Crystal  Symmetry  Functional  Debye mean of the sound speeds [km/s]  Highest sound speed in any direction [km/s]  Lowest sound speed in any direction [km/s]  Acoustic impedance of a polycrystal [MRayl]  Least lattice thermal conductivity at 300 K by Cahill's model [W/(m K)]
ε-Lu2S3  -  r2SCAN  2.63  4.67  2.16  28.3  0.59
Ta9Ir8AuGa2Ge7  I-4m2  r2SCAN  2.73  5.02  2.07  66.0  0.72
rock-salt CaTe  -  r²SCAN+rVV10  2.75  4.71  2.19  18.5  0.49